formula & symmetry & theory & remark & result \\
\hline
TlNbO3 & R-3 & r2SCAN+U+rVV10 & - & unit cell volume (hexagonal axes, Z = 6) 511.2 Å³ \\
Ga$_4$AlInN$_6$ & Cm & PBEsol & - & unit cell volume (24 atoms) 284.4 Å³ \\
TiZnCu$_2$S$_4$ & I$\bar{4}$ & HSE12s & - & unit cell volume 310.2 Å³; number of atoms in the cell 16; volume per atom 19.39 Å³ \\
YAlO3 & P3m1 & GAM & - & unit cell volume (Z = 1) 66.07 Å³; volume per atom 13.21 Å³ \\
CrGaF$_3$ & P$\bar{1}$ & r2SCAN+U+rVV10 & - & unit cell volume 148.6 Å³; number of formula units Z 2; volume per atom 14.86 Å³ \\
LiFeF4 & P21/c & PBE+U & - & unit cell volume 275.3 Å³; number of atoms in the cell 24 \\
NbTiHf$_2$N$_4$ & I$\bar{4}$m2 & RPBE & - & unit cell volume 180.0 Å³; number of formula units Z 2 \\
FeYB & P4/nmm & r2SCAN+rVV10 & - & unit cell volume (6 atoms) 94.44 Å³ \\
ZrWSiGe$_3$ & C2 & r2SCAN & - & unit cell volume (Z = 2) 195.2 Å³ \\
hexagonal zirconium monophosphide & - & r2SCAN & - & unit cell volume (8 atoms) 149.7 Å³ \\
skutterudite Ru$_4$GdP$_{12}$ & - & PBE+U & - & unit cell volume (Z = 2) 527.7 Å³ \\
Np$_2$TlCs$_3$Se$_6$ & C2/m & r2SCAN+rVV10 & - & unit cell volume 824.2 Å³; number of formula units Z 2 \\
NSF & P1 & r2SCAN+rVV10 & - & unit cell volume (15 atoms) 256.8 Å³ \\
AlIn3N4 & Cm & LDA & - & unit cell volume 220.7 Å³; number of formula units Z 2 \\
CSn3 & P3m1 & PBEsol & - & unit cell volume 273.2 Å³; number of formula units Z 3 \\
Ga$_2$Rh$_3$Nb & P2$_1$/m & r2SCAN & - & unit cell volume (Z = 4) 345.6 Å³ \\
Ti$_3$SnC$_2$Ge$_2$ & P3m1 & LDA & - & unit cell volume 134.5 Å³; number of atoms in the cell 8 \\
CuPtScMg & F$\bar{4}$3m & LDA & - & unit cell volume 248.0 Å³; number of atoms in the cell 16 \\
Mg$_2$NaCsAsP & Imm2 & PBEsol & - & unit cell volume 657.0 Å³; number of formula units Z 4 \\
Sr$_2$CoB$_2$O$_6$ & C2/m & r2SCAN & - & unit cell volume (44 atoms) 500.7 Å³; volume per atom 11.38 Å³ \\
In$_2$KCsO$_2$ & Cm & MACE-MPA-0 (machine-learned potential) & - & unit cell volume 331.2 Å³; number of atoms in the cell 12 \\
Zn$_6$CuRh$_2$ & C2/m & r2SCAN & - & unit cell volume (18 atoms) 241.9 Å³ \\
Mn$_2$BaSb$_2$ & Fmmm & r2SCAN & doubtful: it relaxed to a cell whose proportions differ from the given one's by over 8% & unit cell volume (Z = 4) 575.7 Å³; volume per atom 28.79 Å³ \\
NiAs-type titanium monoarsenide & P6$_3$/mmc & optB86b-vdW & - & unit cell volume (4 atoms) 70.13 Å³ \\